Calculated properties

compound & symmetry & functional & result \\
\hline
trigonal dirubidium oxide & No. 164 & r²SCAN+rVV10 & unit cell volume 84.21 Å³; number of atoms in the cell 3 \\
orthorhombic mercury zinc sulfide Hg3Zn2S5 & No. 44 & Stillinger-Weber (force field) & volume of the conventional unit cell 457.0 Å³; number of formula units Z 2; volume per atom 22.85 Å³ \\
monoclinic Ba2Sb2Te5 & No. 4 & r2SCAN meta-GGA & cell volume 688.3 Å³; number of formula units Z 2 \\
L12 scandium trialuminide & - & PET-OMat-S (machine-learned potential) & cell volume V 69.18 Å³; number of formula units Z 1 \\
cubic calcium yttrium copper silicide CaYCuSi & No. 216 & PBEsol+SOC & volume of the conventional unit cell 333.6 Å³; number of atoms in the cell 16 \\
orthorhombic Mg3Al intermetallic & No. 69 & r2SCAN meta-GGA & unit cell volume (Z = 4) 329.2 Å³ \\
monoclinic AlBAs2 & No. 8 & DFT-LDA & volume of the unit cell (24 atoms) 446.7 Å³; volume per atom 18.61 Å³ \\
triclinic NbI3Br2 & No. 2 & r²SCAN+rVV10 & unit-cell volume (Z = 2) 426.0 Å³; volume per atom 35.50 Å³ \\
Ba2InGa3Al4 & P-4m2 & r2SCAN meta-GGA & unit cell volume (10 atoms) 236.2 Å³ \\
cubic Sr2TiSiO6 & No. 225 & HSE06 hybrid DFT & unit cell volume 427.2 Å³; number of atoms in the cell 40 \\
monoclinic strontium lanthanum vanadium oxide Sr2LaV3O9 & No. 12 & r²SCAN+U & cell volume (Z = 2) 349.5 Å³; volume per atom 11.65 Å³ \\
rhombohedral Hf2WAl3 intermetallic & No. 166 & DFT-LDA & cell volume (hexagonal axes, Z = 3) 303.1 Å³ \\
CsCr2F6 & C2/m & r²SCAN+U & conventional cell volume 577.1 Å³; number of atoms in the cell 36 \\
pyrite-type nickel disulfide & - & B3LYP & unit-cell volume (12 atoms) 200.5 Å³ \\
monoclinic titanium tantalum nitride Ti2Ta4N3 & No. 8 & mBEEF & unit cell volume 227.6 Å³; number of formula units Z 2; volume per atom 12.64 Å³ \\
rhombohedral lanthanum bismuth gallium oxide LaBiGa2O6 & No. 155 & GGA-PBE & unit cell volume (hexagonal axes) 363.5 Å³; number of atoms in the cell 30 \\
monoclinic cesium chromium fluoride CsCrF3 & No. 9 & r²SCAN+rVV10 & volume of the unit cell (Z = 8) 684.0 Å³ \\
monoclinic Ga3AlNAs3 & No. 6 & HSE06 hybrid DFT & unit cell volume 153.3 Å³; number of atoms in the cell 8 \\
monoclinic palladium lead sulfide Pd3Pb2S2 & No. 15 & r2SCAN meta-GGA & unit cell volume 583.5 Å³; number of atoms in the cell 28 \\
trigonal cesium fluoride Cs5F4 & No. 164 & r2SCAN meta-GGA & unit-cell volume (9 atoms) 300.9 Å³; volume per atom 33.43 Å³ \\
Lu2Si2O7 & C2/m & r2SCAN meta-GGA & cell volume (22 atoms) 275.9 Å³ \\
tetragonal lanthanum nickel silicide LaNi2Si2 & No. 139 & r2SCAN meta-GGA & cell volume V (Z = 2) 162.8 Å³ \\
cubic Pb4SeS3 & No. 221 & WC & cell volume (8 atoms) 215.7 Å³; volume per atom 26.97 Å³ \\
Ir6SnGe & I-42m & SevenNet-l3i5 (machine-learned potential) & volume of the conventional unit cell 244.7 Å³; number of formula units Z 2; volume per atom 15.29 Å³ \\
tetragonal Sc3GeB & No. 127 & r2SCAN meta-GGA & unit cell volume (Z = 2) 190.6 Å³; volume per atom 19.06 Å³ \\
YCu2Sn2 & P4/nmm & r2SCAN meta-GGA & unit cell volume 202.5 Å³; number of formula units Z 2 \\
trigonal Al3PSb2 & No. 156 & r2SCAN meta-GGA & unit cell volume (Z = 1) 157.8 Å³ \\
orthorhombic CaSn2Se2S & No. 38 & GGA-PBEsol & volume of the conventional unit cell 606.8 Å³; number of formula units Z 4 \\
trigonal niobium vanadium gallium carbide Nb3VGa2C2 & No. 156 & GGA-PBEsol & volume of the conventional unit cell 108.4 Å³; number of atoms in the cell 8 \\
RbSeO4 & P-1 & HSE06 hybrid DFT & volume of the conventional unit cell 239.8 Å³; number of formula units Z 2 \\
rhombohedral silver metaphosphate & No. 160 & GGA-PBE & volume of the conventional unit cell (hexagonal axes, 15 atoms) 240.5 Å³ \\
monoclinic Sr3Ir2Ga4 intermetallic & No. 12 & PET-OMat-S (machine-learned potential) & unit cell volume 434.8 Å³; number of atoms in the cell 18; volume per atom 24.16 Å³ \\